Computed values

HISS gives SrIrNiSb2 (P4/nmm) a calculated bandgap of 0.0 eV.
hybrid DFT (HSE06) predicts that BeGaAlSe4 (I-4) has a calculated bandgap of 3.2 eV.
PBE0 predicts that Cs3KF4 (R3m) has a calculated bandgap of 7.7 eV.
DFT (r2SCAN) gives SrPtIn5 (P4/mmm) a calculated bandgap of 0.0 eV.
hybrid DFT (HSE06) predicts that InTaO4 (Cmmm) (+1.5% shear, axes [010] and [100]) has a calculated bandgap of 4.1 eV.
hybrid DFT (HSE06) predicts that B6P (Cmce) has a calculated bandgap of 3.6 eV. In experiments on B6P (R-3m), the band gap is 3.3 eV (300 K, indirect).
B1WC predicts that RbLiSO4 (F-43m) (keeping the CsLiSO4 lattice) has a calculated bandgap of 6.6 eV.
optB86b-vdW predicts that Mg3Y2CuAu (Amm2) has a calculated bandgap of 0.0 eV.